First-principles data

- B2 HoMg(110) contact to ferroelectric orthorhombic zirconia(210): r2SCAN+rVV10 with HSE06 band edges (remark: this method failed a lab check: a barrier's change between two metals on one substrate; 4f levels left out) electron injection barrier 0.86 eV, hole injection barrier 4.64 eV
- α-Tl: optB88-vdW a 3.561 Å, cell parameter along the c axis 5.604 Å [measured: a = 3.47, c = 5.52 Å (α, hcp)]